r²SCAN+rVV10 gives KSn$_{2}$I$_{5}$ in I4/mcm an average Bader charge of K of 0.85 e, an average Bader charge of Sn of 0.99 e and an average Bader charge of I of -0.57 e.

MS1 gives ordered Cs$_{0.5}$Rb$_{0.5}$AgBr$_{0.5}$Cl$_{1.5}$ in Cm a calculated direct gap E$_{g}$,dir of 2.698 eV.

r²SCAN+U gives KFe$_{4}$(PO$_{4}$)$_{3}$ in P2$_{1}$/c a calculated E$_{g}$^dir of 2.93 eV.

r²SCAN+rVV10 predicts that Ag$_{3}$NpI$_{8}$ in R$\bar{3}$m has a cohesive energy per atom of 2.75 eV per atom, a density of 6.15 g/cm3 and a heat of formation with spin-orbit effects included of -0.581 eV per atom.

r²SCAN with HSE06 band edges gives a missing O atom in Cs$_{3}$IO$_{5}$ in Cmcm (Wyckoff position 8g (0.19, 0.75, 0.25), in equilibrium with the host's decomposition products) (remark: further charges may be stable) an E$_{f}$(q = +2, E$_{F}$ = E$_{VBM}$) of -1.59 eV, an E$_{f}$(q = +1, E$_{F}$ = E$_{VBM}$) of -1.14 eV and an E$_{f}$(q = 0, E$_{F}$ = E$_{VBM}$) of 0.40 eV.

r²SCAN+rVV10 gives Y$_{3}$Te$_{2}$S in C2/m a shortest Y–S bond length of 2.74 Å and a shortest Y–Te bond length of 2.98 Å.

DFT-r2SCAN gives YCu$_{3}$ in Pmmn (without spin polarization) a G of 25.4 GPa and a Young's modulus of 69.8 GPa.

DFT-r2SCAN predicts that Ba5(AsO4)3Cl in P63/m has a ratio of bulk to shear moduli (K/G) of 2.04, a compressional wave velocity of 4.46 km/s, a speed of sound (transverse waves) of 2.43 km/s, an average sound speed v$_{avg}$ of 2.71 km/s, a θ$_{D}$ of 308 K and an amorphous limit of the lattice thermal conductivity of 0.76 W/m-K.